DFT results

Calculations on Nb5Pd4P4 (I4/m) with r2SCAN yield a specific heat at 300 K of 0.299 J/(g K) and an electrons part of heat capacity of 4 J/(mol K).

With r2SCAN, we obtain for Nb2Ti3C4 (C2/m, no. 12) an isochoric heat capacity (50 K) of 10.8 J/(mol K), an isochoric heat capacity (100 K) of 50.4 J/(mol K), an isochoric heat capacity (200 K) of 119.7 J/(mol K), an isochoric heat capacity (298 K) of 160.2 J/(mol K), an isochoric heat capacity (600 K) of 204.3 J/(mol K) and an isochoric heat capacity (1000 K) of 216.9 J/(mol K).

With r²SCAN+rVV10, we obtain for amorphous As5S37Te58 (remark: a learned potential made the glass) a vibrational entropy at 300 K of 5.30 k_B per atom and a zero-point energy of 25.6 meV/atom.

Calculations on AmCe4N5 (I4/mmm, no. 139) with r2SCAN yield an energy above hull of 2 meV/atom, a cohesive energy of 5.83 eV/atom, a states at Fermi level of 0.82 per eV per atom, an unenhanced Sommerfeld coefficient of 19.4 mJ/(mol K²), a density of 8.93 g/cm³ and a formation energy with spin-orbit coupling of -1.641 eV/atom.

With PBEsol+DMFT, we obtain for a (10-10)-oriented surface of hexagonal dichromium nitride (Cr2N) (4.1 Å slab) an electronic heat capacity coefficient γ of 20.274 mJ/(mol K²).

Calculations on NbO2 (C2) with r2SCAN yield an isochoric heat capacity (50 K) of 7.5 J/(mol K), an isochoric heat capacity (100 K) of 22.5 J/(mol K), an isochoric heat capacity (200 K) of 45.6 J/(mol K), an isochoric heat capacity (298 K) of 57.3 J/(mol K), an isochoric heat capacity (600 K) of 69.3 J/(mol K) and an isochoric heat capacity (1000 K) of 72.6 J/(mol K). When NbO2 (I41/a) is measured, the heat capacity is 57.5 J/(mol K) (298 K).

Calculations on AlRh2Ta (P4/mmm, no. 123) with PBEsol yield a lowest optical phonon at the zone centre (negative if imaginary) of 134.0 cm⁻¹, a mean linear thermal expansion coefficient at 300 K of 7.942 10⁻⁶/K, a mean Grüneisen parameter at 300 K of 2.088, a heat capacity at constant pressure at 300 K of 94.56 J/(mol K) and an entropy at 298.15 K of 122.36 J/(mol K).

With r2SCAN, we obtain for Ti3RhSe6 (R-3, no. 148) an energy above hull of 11 meV/atom, a cohesive energy of 4.63 eV/atom, a states at Fermi level of 0.58 per eV per atom, an unenhanced Sommerfeld coefficient of 13.6 mJ/(mol K²) and a density of 6.03 g/cm³.

With r²SCAN+rVV10, we obtain for HfPu3K4S8 (R-3m, no. 166) an energy above hull of 9 meV/atom, a cohesive energy of 4.79 eV/atom, a states at Fermi level of 0.52 per eV per atom, an unenhanced Sommerfeld coefficient of 19.7 mJ/(mol K²), a density of 5.35 g/cm³ and a formation energy with spin-orbit coupling of -1.884 eV/atom.

With r2SCAN, we obtain for amorphous B37Co5W58 (remark: a learned potential made the glass) a vibrational entropy at 300 K of 3.09 k_B per atom and a zero-point energy of 55.6 meV/atom.

With r2SCAN, we obtain for TcY2Ba3O9 (P-3m1, no. 164) an energy above hull of 9 meV/atom, a cohesive energy of 6.07 eV/atom, a states at Fermi level of 0.15 per eV per atom, an unenhanced Sommerfeld coefficient of 5.1 mJ/(mol K²) and a density of 5.99 g/cm³.

With r2SCAN, we obtain for Cu2Ni4Mo (Cmmm, no. 65) an energy above hull of 102 meV/atom, a cohesive energy of 4.51 eV/atom, a states at Fermi level of 0.71 per eV per atom, an unenhanced Sommerfeld coefficient of 11.69 mJ/(mol K²) and a density of 9.44 g/cm³.

With PBEsol+DMFT, we obtain for BaSrCo4P8 (P4/mmm) an electronic heat capacity coefficient γ of 25.62 mJ/(mol K²).

With r²SCAN+rVV10, we obtain for MgSr3O (Pm-3m, no. 221) an energy above hull of 68 meV/atom, a cohesive energy of 3.28 eV/atom, a states at Fermi level of 0.72 per eV per atom, an unenhanced Sommerfeld coefficient of 8.45 mJ/(mol K²) and a density of 3.42 g/cm³.

With r2SCAN, we obtain for CoNdGe2 (Cmcm, no. 63) an energy above hull of 0.0 meV/atom, a states at Fermi level of 0.39 per eV per atom, an unenhanced Sommerfeld coefficient of 3.72 mJ/(mol K²), a density of 7.82 g/cm³ and a net moment without 4f moments of 0.00 μB per formula unit.

With r2SCAN, we obtain for Co5Ge3 (C2/c, no. 15) an energy above hull of 77 meV/atom, a cohesive energy of 4.41 eV/atom, a states at Fermi level of 0.36 per eV per atom, an unenhanced Sommerfeld coefficient of 6.72 mJ/(mol K²) and a density of 8.76 g/cm³.

With r2SCAN, we obtain for Ga3Pt2 (P-3m1, no. 164) a vibrational entropy (50 K) of 28.5 J/(mol K), a vibrational entropy (100 K) of 78.5 J/(mol K), a vibrational entropy (200 K) of 151.5 J/(mol K), a vibrational entropy (298 K) of 198.0 J/(mol K), a vibrational entropy (600 K) of 283.5 J/(mol K) and a vibrational entropy (1000 K) of 347.0 J/(mol K).

Calculations on Zn5Rh6Cr (Cmmm, no. 65) with r2SCAN yield an energy above hull of 2 meV/atom, a cohesive energy of 4.03 eV/atom, a states at Fermi level of 0.46 per eV per atom, an unenhanced Sommerfeld coefficient of 13.1 mJ/(mol K²) and a density of 10.35 g/cm³.

Calculations on ReSm3O7 (Amm2, no. 38) with r2SCAN yield a vibrational entropy (50 K) of 23 J/(mol K), a vibrational entropy (100 K) of 72 J/(mol K), a vibrational entropy (200 K) of 169 J/(mol K), a vibrational entropy (298 K) of 250 J/(mol K), a vibrational entropy (600 K) of 419 J/(mol K) and a vibrational entropy (1000 K) of 553 J/(mol K).

Calculations on Sn2ScY3 (Ibam, no. 72) with r2SCAN yield an energy above hull of 47 meV/atom, a cohesive energy of 4.54 eV/atom, a states at Fermi level of 0.62 per eV per atom, an unenhanced Sommerfeld coefficient of 8.82 mJ/(mol K²), a density of 5.46 g/cm³ and a formation energy with spin-orbit coupling of -0.723 eV/atom.

Calculations on Mn7Ir (Fm-3m, no. 225) with PBEsol+DMFT yield an electronic heat capacity coefficient γ of 65.984 mJ/(mol K²).

Calculations on IrFe2 (C2/m, no. 12) with r2SCAN yield an energy above hull of 62 meV/atom, a cohesive energy of 5.60 eV/atom, a states at Fermi level of 0.50 per eV per atom, an unenhanced Sommerfeld coefficient of 3.54 mJ/(mol K²), a density of 12.93 g/cm³ and a formation energy with spin-orbit coupling of -0.114 eV/atom.

With PBEsol+DMFT at 600 K with a fixed double counting, we obtain for Ga2Co (P4/mmm, no. 123) a magnetic ions' share of the states at the poorer edge of the gap by DMFT, taken as 0 if there is no gap or a wide band sets it of 0.00 % and an electronic heat capacity coefficient by DMFT of 4.77 mJ/(mol K²).

With r2SCAN, we obtain for Pt7MnY2P3 (I-4m2, no. 119) an energy above hull of 0.0 meV/atom, a cohesive energy of 5.79 eV/atom, a states at Fermi level of 0.36 per eV per atom, an unenhanced Sommerfeld coefficient of 11.0 mJ/(mol K²), a density of 12.85 g/cm³ and a formation energy with spin-orbit coupling of -1.040 eV/atom.